DFT results

Sr<sub>4</sub>Re<sub>6</sub>O<sub>19</sub> (P-3m1, trigonal) by r2SCAN -> unit-cell volume (58 atoms) 831.1 Å³
CrB-type ZrAl (Cmcm, orthorhombic) by PET-OMat-S (machine-learned potential) -> volume of the unit cell (Z = 4) 158.0 Å³
Hf<sub>4</sub>CuSi<sub>4</sub> (C2/m, monoclinic) by r2SCAN -> unit-cell volume 293.6 Å³, number of atoms in the cell 18
CeRhIn<sub>5</sub> (P4/mmm, tetragonal) by SCAN -> cell volume V 162.6 Å³, number of formula units Z 1